Ga2NiRhLa(100) surface in #129, 6.4 Å film | r²SCAN | surface energy γ: 1.4 J m-2
Ag2Te2S in C2/m, (20-1) surface | r2SCAN+rVV10 | surface energy γ: 0.3 J m-2
In2AuCsS4(01-11) surface in #164 | r2SCAN+rVV10 | surface energy γ: 0.3 J m-2
Ti6Fe7Al16 in Fm-3m, (210) surface | r²SCAN | surface energy γ: 2.0 J m-2
TbNaP2S6(101) surface in #2, 2 S termination above S | r²SCAN | surface energy γ: 0.3 J m-2
MgMo2O4 in Fd-3m, (100) surface, ending in half a plane of Mo2O4 over Mg | r2SCAN+U | surface energy γ: 2.2 J m-2
Ga2Pt3La(21-32) surface in #191 | r²SCAN | surface energy γ: 1.2 J m-2
Ba3O2Br(11-22) surface in #164 | r²SCAN | surface energy γ: 0.3 J m-2
Bi2SrBaLi2(11-20) surface in #164, 9.9 Å film | LDA (remark: doubtful: it includes the strain energy of another functional's geometry) | surface energy γ: 0.7 J m-2
Y2Be2ZrO7 in P-421m, (100) surface | r²SCAN | surface energy γ: 0.8 J m-2
Ti2MnNiGeSi in Pmn21, (112) surface | r2SCAN+rVV10 | surface energy γ: 2.2 J m-2
PtMg2Y(001) surface in #63, Mg termination above YPt | r²SCAN | surface energy γ: 1.0 J m-2
Ga2Au2ScY(11-20) surface in #164, 6.6 Å film | r²SCAN | surface energy γ: 1.6 J m-2
Li7SbTe2(100) surface in #44 | r²SCAN | surface energy γ: 0.5 J m-2
Ti3GeO8(201) surface in #115 | r2SCAN+rVV10 | surface energy γ: 1.1 J m-2
Pt2LaSi2(102) surface in #129 | r²SCAN | surface energy γ: 1.4 J m-2
Y3SiN2(10-11) surface in #194 | r2SCAN+rVV10 | surface energy γ: 1.5 J m-2
B2 MnNi in Pm-3m, (210) surface | r²SCAN | surface energy γ: 2.2 J m-2
Ni2Mg2H(221) surface in #64, no spin | r²SCAN | surface energy γ: 1.2 J m-2
SnMg2SiP4(100) surface in #82, 14.5 Å film | HSE | surface energy γ: 1.0 J m-2
SrAl2Te4 in I422, (100) surface | r2SCAN+rVV10 | surface energy γ: 0.3 J m-2
NiMgO3(01-12) surface in #148, O termination above O and Mg | r2SCAN+U | surface energy γ: 1.4 J m-2
CeMgSbN in P4/nmm, (103) surface | r²SCAN (remark: may be polar) | surface energy γ: 0.7 J m-2
Heusler MnCo2Si(110) surface | r²SCAN | surface energy γ: 2.4 J m-2
IrRu(110) surface in #141, 5.4 Å film | LDA (remark: doubtful: it includes the strain energy of another functional's geometry) | surface energy γ: 3.8 J m-2
ZnRh2Ba(11-20) surface in #160, 4.4 Å film | r2SCAN+SOC | surface energy γ: 1.2 J m-2
NiBi2O4(001) surface in #130, no spin | r2SCAN+U | surface energy γ: 0.5 J m-2
CuPS3(100) surface in #136, 2 S termination above S | r²SCAN | surface energy γ: 0.2 J m-2
TiNb2C3 in Immm, (130) surface | r²SCAN | surface energy γ: 1.7 J m-2
CaBe8Cd7Ge16P32 in I-4, (103) surface | r²SCAN (remark: may be polar) | surface energy γ: 0.8 J m-2
La3CSb(10-10) surface in #194, 18.1 Å film | rev-vdW-DF2 (remark: doubtful: it includes the strain energy of another functional's geometry) | surface energy γ: 0.7 J m-2
ScGaS3 in P31c, (10-10) surface | r2SCAN+rVV10 | surface energy γ: 0.8 J m-2